First-principles data

PBE+U predicts that TmFe2In in Fm-3m (remark: another spin order may be lower) has a total spin moment of 6.1 μB per formula unit. DFT-PBE gives Th3PN3 in P63mc, hexagonal a total spin moment of 0.00 μB per formula unit. DFT-r2SCAN predicts that YbCo2 in I41/amd (remark: another spin order may be lower) has a total spin moment of 2.95 μB per formula unit. DFT-HSE06 predicts that Ta2Nb2CrN5 in I4mm, tetragonal (remark: not the ground state) has a total spin moment of 3.35 μB per formula unit. HSE12s gives CaRh2O6 in P-31m, trigonal (remark: other calculations of this phase find no net moment) a total spin moment of 4.00 μB per formula unit. r2SCAN+D3(BJ) gives VMoSe3Te in Imm2, orthorhombic (remark: another spin order may be lower) a total spin moment of 1.01 μB per formula unit. DFT-PBE gives Ba2MgAl4Si in P4mm, tetragonal a total spin moment of 0.00 μB per formula unit. DFT-r2SCAN gives SrPd3Ge2 in P6/mmm, hexagonal a total spin moment of 0.00 μB per formula unit.